Calculations on the (101) surface of CuSe2 (space group Pnnm) (ending in Se over Cu) with r²SCAN yield a surface energy of 0.2 J m⁻².

Calculations on LiZnF3 (space group R3c) with r²SCAN yield a NN Li–F separation of 1.93 Å and a NN Zn–F separation of 1.99 Å.

Calculations on ScTeS (space group Cmcm) with r²SCAN yield a resistivity temperature coefficient α at 300 K of 0.36 % per K, a resistivity ρ at T = 77 K of 5.7 μΩ cm, a resistivity of a 8 nm nanowire along the most favorable of the three axes at 300 K of 16 μΩ cm, a current-weighted electron mean free path at 300 K of 7.2 nm, a transport relaxation time τ_tr (Drude model, 300 K) of 10 fs and an electronic thermal conductivity κ_e at 300 K estimated using the Wiedemann-Franz law of 20 W m⁻¹ K⁻¹.

With r²SCAN, we obtain for MgIr4Zn2Sn (space group P4/mmm) an ε″ (interband, 0.5 eV) of 25, an ε″ (interband, 0.75 eV) of 14, an ε″ (interband, 1 eV) of 9.5, an ε″ (interband, 1.25 eV) of 9.2, an ε″ (interband, 1.5 eV) of 11 and an ε″ (interband, 2 eV) of 15.

With HSE06+SOC, we obtain for Fe2P-type Pt2Ge (space group P-62m) an undoped Seebeck coefficient at 300 K of 2 uV/K, an undoped Seebeck coefficient at 600 K of 5 uV/K and an undoped Seebeck coefficient at 900 K of 8 uV/K.

Calculations on MnAl2Te4 (space group I-42m) with r2SCAN+rVV10 and PBEsol+U (remark: signs depend on the cell's orientation) yield a piezoelectric charge constant (d14) of -2.6 pC/N and a piezoelectric charge constant (d36) of -0.5 pC/N.

Calculations on Y6Ir5Ag (space group Immm) with r²SCAN yield an Y 4d PDOS at E_F (states/eV/Y atom) of 0.32, an Ir 5d PDOS at E_F (states/eV/Ir atom) of 0.36 and an Ag 4d PDOS at E_F (states/eV/Ag atom) of 0.064.

With HSE06+SOC, we obtain for holes in NaTaN2 (space group R-3m) a largest ratio of power factor to scattering time at 300 K of 16 ×10¹⁰ W/(m K² s), a largest ratio of power factor to scattering time at 600 K of 50 ×10¹⁰ W/(m K² s) and a largest ratio of power factor to scattering time at 900 K of 86 ×10¹⁰ W/(m K² s).

With r2SCAN+rVV10, we obtain for the (100) K3BS3 surface (space group P2_1/c) (K-terminated, with S beneath, from the bulk band edges) a surface electron affinity (EA) of 0.9 eV.

Calculations on Ca2Ni3RhSb4 (space group P-4m2) with r²SCAN yield a density of states at the Fermi energy including spin-orbit interaction of 0.64 per eV per atom.

Calculations on NiIr3Zn4 (space group I4/mmm) with r²SCAN yield an electric field gradient V_zz at Ni of 0.41 ×10²¹ V/m², a η of the EFG at Ni of 0.00, a Ni quadrupolar coupling constant C_Q (absolute value) of 1.60 MHz, a highest pure quadrupole resonance frequency of nickel of 0.799 MHz, an electric field gradient V_zz at Zn of 1.55 ×10²¹ V/m² and a η of the EFG at Zn of 0.89.

With r²SCAN, we obtain for LaMg2InSn (space group I4mm) a CIELAB lightness L* of 78, a colour parameter a* of -1, a b* (CIELAB color) of 1 and a CIELAB chroma C* of 2.

With r²SCAN, we obtain for ScCoPdGa (space group F-43m) a DOS at the Fermi level of 0.30 per eV per atom.

With r2SCAN+rVV10 shifted to the HSE06 gap, we obtain for KLaGeS4 (space group P21) a static refractive index n(0) of 2.20, an ε_inf of 4.85, a refractive index at 589 nm of 2.30, a Δn(λ → ∞) of 0.083, a birefringence at 589 nm of 0.102 and an Abbe value of 18.

With r²SCAN, we obtain for the (010) surface of MgB2C2 (space group Pnnm) (ending in half a plane of Mg over BC, from the bulk band edges) a surface electron affinity (EA) of 0.8 eV.

Calculations on Sc2TiO5 (space group Pnma) with r²SCAN yield a ρ of 3.90 g/cm^3 and a cohesive energy per atom of 6.97 eV atom⁻¹.